DFT results

r²SCAN gives Ta6NbFe5 (Immm) an energy above hull of 91 meV/atom, a cohesive energy of 6.45 eV/atom, a states at Fermi level of 0.78 per eV per atom, an unenhanced Sommerfeld coefficient of 22.0 mJ/(mol K²), a density of 13.5 g/cm³ and a formation energy with spin-orbit coupling of -0.002 eV/atom.

r2SCAN+rVV10 predicts that Ba2AlSnSe5 (Cmc2_1, #36) has an energy above hull of 56 meV/atom, a cohesive energy of 4.29 eV/atom, a states at Fermi level of 0.44 per eV per atom, an unenhanced Sommerfeld coefficient of 9.36 mJ/(mol K²), a density of 5.20 g/cm³ and a formation energy with spin-orbit coupling of -1.486 eV/atom.